Simulation summary

When BaSrRu₂Ir₂O₁₂ [C2] is calculated with r²SCAN (remark: doubtful; another spin order may be lower), the net moment per formula unit is 2.00 μB.

We ran LDA+U on Fe4O5 [Cmcm] (remark: other calculations of this phase find no net moment) and found that its net moment per formula unit is 18.0 μB.

We ran GGA-PBEsol on RhMn₃Ag₂ [Pm] (remark: another spin order may be lower) and found that its net moment per formula unit is 3.40 μB.

When ThCuAsO [P4/nmm] is calculated with HSE06+D3, the net moment per formula unit is 0.00 μB.